According to r²SCAN, LuBiO3 (space group R3c) has a shear modulus of elasticity of 30.9 GPa, a Young modulus of 79.0 GPa, a Poisson's ratio of 0.28, a ρ of 9.41 g/cc, a bulk modulus of 56.1 GPa and a universal anisotropic index of 1.7.
According to r²SCAN+rVV10, C2H8Br2N4S2Se (space group P2_1/c) has a H–N nearest-neighbor distance of 1.01 Å, a C–N nearest-neighbor distance of 1.31 Å, a C–S nearest-neighbor distance of 1.76 Å, a Se–S nearest-neighbor distance of 2.24 Å and a H–Br nearest-neighbor distance of 2.36 Å.
According to r²SCAN+rVV10, Fm-3m Pt(110) on Pbam Ru5Si3(110) has a work of separation of 5.22 J m-2, a shortest interatomic distance across the interface of 2.22 Å and a contact potential difference (CPD) of 0.723 eV.
According to r²SCAN, HfTiGa2 (space group P4/mmm) has a Hf 5d electron count per atom (filled states) of 3.2, a normalized first moment of the occupied Hf 5d projected density of states about EF of -2.26 eV, a Ti 3d electron count per atom (filled states) of 2.9, a normalized first moment of the occupied Ti 3d projected density of states about EF of -1.49 eV, a Ga 4s electron count per atom (filled states) of 1.1 and a normalized first moment of the occupied Ga 4s projected density of states about EF of -7.00 eV.
According to r²SCAN, AsP2O7 (space group P1) has a ΔE(VB1–VB2) of 0.90 eV.
According to SevenNet-l3i5 (machine-learned potential), MgLu2HfO6 (space group R3) has a B0 of 144 GPa.
According to r²SCAN+rVV10, a film of TiAl3(001) on CsAgO(110) (remark: this method failed a lab check: work of separation) has a work of separation of 2.47 J m-2.
According to r²SCAN, B15Co5Fe73W7 metallic glass (remark: a learned potential made the glass) has a mass density of 8.649 g/cc, an average CN of 12.4, an average bond length of 2.527 Å and an E_form of 0.096 eV atom⁻¹.
According to r²SCAN+rVV10, Zn2P2S6 (space group P-1) has a K/μ of 1.78, a longitudinal sound velocity vL of 3.93 km s⁻¹, a shear-wave speed cs of 2.23 km s⁻¹, an average sound velocity of 2.48 km s⁻¹, a Debye temperature θD of 267 K and a glass limit of κ_lat of 0.61 W/m·K.
According to r²SCAN+U, BaMn3(P2O7)2 (space group P2_1/c) has a conduction-band effective mass of 0.49 m₀.
According to PET-OMat-S+D3(BJ) (machine-learned potential), Mg3BeTe4 (space group P-43m) has a lowest zone-center optical phonon frequency (negative if imaginary) of 52.33 1/cm.
At the r²SCAN level, SrMg5Zn3 (space group Cmcm) shows an ε1 at 633 nm of -17 and an imaginary relative permittivity (2nk) at 633 nm of 17.
According to HSE06, NaIrSSe (space group R3m) has a calculated VBM–CBM gap of 1.81 eV.
At the LDA level, Si incorporated on the Ga sublattice (next to 1 As and 3 Sb) in InGa3As3Sb (space group P3m1) (1 in every 12 substituted) (remark: doubtful: it includes the strain energy of another functional's geometry) shows a substitution energy of 1.00 eV.
At the r²SCAN+rVV10 level, a film of LaPd3(111) on NaO(0001) shows a shortest interatomic distance across the interface of 2.17 Å and an interfacial dipole shift of 1.54 eV.
According to r²SCAN, RuPt2Al3 (space group P4/mmm) has a 450 nm reflectance of 43 %, a 550 nm reflectance of 58 %, a 633 nm reflectance of 57 % and a 650 nm reflectance of 58 %.
According to r²SCAN with HSE06 band edges, a vacancy on the O sublattice in beta-TaON (space group P2_1/c) (remark: further charges may be stable) has a (+/2+) charge transition level above the VBM of 2.23 eV, a (+/2+) charge transition level below the CBM of 0.90 eV, a (0/+) charge transition level above the VBM of 2.62 eV and a (0/+) charge transition level below the CBM of 0.51 eV.
According to r²SCAN+rVV10, Hg3USe2F6 (space group C2/m) has a hole effective mass along [100] of 1.9 m₀, a b-axis hole effective mass of 2.1 m₀ and an out-of-plane hole effective mass (⊥ ab) of 6.1 m₀.
At the r²SCAN level, NiMoO3 (space group R-3) (-2% (0001) biaxial strain) shows a lowest zone-center optical phonon frequency (negative if imaginary) of -168.6 1/cm.
According to r²SCAN, Ba3Au4In4 (space group Immm) has an ε2^inter(3 eV) of 11 and an ε2^inter(5 eV) of 5.1.
According to r²SCAN, RbC2O2 (space group C2/m) has an ωLO,max of 1624 1/cm.
At the HSE06 level, Ca2InGaF8 (space group P2/m) shows a calculated VBM–CBM gap of 3.39 eV.
According to HSE06, K2Co(HPO3)2·2H2O (space group C2/m) has a highest Co on-site moment magnitude within atom-centered spheres of 2.65 μ_B.
According to r²SCAN, Pt7GaGe2 (space group I4/mmm) has a 450 nm reflectance of 58 %, a 550 nm reflectance of 61 %, a 633 nm reflectance of 60 % and a 650 nm reflectance of 60 %.